DFT results

formula; space group; system; method; remark; result
C16H28N6O18P4Zn2; P-1; -; r2SCAN+rVV10 shifted to the HSE06 gap; -; "refractive index at 589 nm in a direction 14° from the a axis 1.59; index of refraction at 589 nm for light polarized 37° from the c-axis 1.66; refractive index n at 45° from [010] (λ = 589 nm) 1.69"
Ga3AsTeSe2; Cm; electrons; r2SCAN with spin–orbit coupling; The undoped crystal's own electrons and holes change the coefficient by 10 μV/K or more up to 10¹⁸ per cm³ at 600 K and up to 10¹⁸ at 900 K, and the second set's often at heavier doping and lower temperature too. Those values hang on the gap, and on giving electrons and holes the same relaxation time. r2SCAN usually makes a gap too narrow. HSE06 gives these bands a gap of 0.85 eV; "thermopower at 900 K for a doping level of 1e+18 cm⁻³ -206 uV/K; thermopower at 900 K for a doping level of 1e+19 cm⁻³ -209 uV/K; thermopower at 900 K for a doping level of 1e+20 cm⁻³ -116 uV/K"
YNb6Sn6; Immm; -; r²SCAN; -; "ratio of absorption cross-section to particle volume for a small sphere suspended in water at wavelengths of 400 to 700 nm 14 μm²/μm³; ratio of absorption cross-section to particle volume for a small sphere suspended in water at wavelengths of 700 to 1350 nm 4.8 μm²/μm³"
Bi2 In1 Pd9; P4/mmm, no. 123; -; r²SCAN; -; V/N 16.8 Å³ per atom
cubic perovskite calcium ferrate(IV); -; in the unit cell of SrFeO₃; r²SCAN; -; wavenumber of the lowest-lying optical phonon at the Brillouin zone centre (negative if imaginary) 61.49 1/cm
bismuth selenoiodide; Pnma, no. 62; -; r2SCAN with spin–orbit coupling; The undoped crystal's own electrons and holes change the coefficient by 10 μV/K or more up to 10¹⁸ per cm³ at 900 K, and the second set's often at heavier doping and lower temperature too. Those values hang on the gap, and on giving electrons and holes the same relaxation time. r2SCAN usually makes a gap too narrow. HSE06 gives these bands a gap of 1.39 eV; "intrinsic a-axis thermopower at 600 K 145 uV/K; thermopower S (undoped, b direction, 600 K) -537 uV/K; thermopower S (undoped, b direction, 900 K) -386 uV/K"
half-Heusler HoPdBi; -; negative charge carriers (e⁻); HSE06; -; "thermopower at 600 K for a doping level of 1e+18 cm⁻³ 12 uV/K; thermopower at 600 K for a doping level of 1e+19 cm⁻³ -249 uV/K; thermopower at 600 K for a doping level of 1e+20 cm⁻³ -245 uV/K; thermopower at 600 K for a doping level of 1e+21 cm⁻³ -89 uV/K"
Ca1 Na2 O6 Os1; P2₁/c, no. 14; -; r2SCAN shifted to the HSE06 gap; -; "refractive index at 589 nm normal to the bc plane 2.78; refractive index at 589 nm for light polarized along b 2.85; refractive index for 589 nm light polarised parallel to the c-axis 2.88"
Cs2AuF4; P4/mmm; -; HSE06; -; "theoretical minimum direct energy gap 2.94 eV; theoretical energy gap including spin-orbit interaction 2.83 eV"
Mg1 Pt1 Sn1; F4̄3m, no. 216; -; PBEsol; -; V/N 20.6 Å³ per atom
Fm3̄m Ir(110)/Fd3̄m La₂Hf₂O₇(110) stack; -; -; r2SCAN+rVV10; this method failed a lab check: work of separation; work of interfacial separation 1.49 J m-2
4H-silicon carbide; P6₃mc, no. 186; Si monovacancy paired with interstitial F; HSE06; "v_Si–F_i(+1) can rearrange into a lower defect; v_Si–F_i can rearrange into a lower defect"; "(0/+1) defect level above the top of the valence band 0.27 eV; (0/+1) defect level below the bottom of the conduction band 2.87 eV"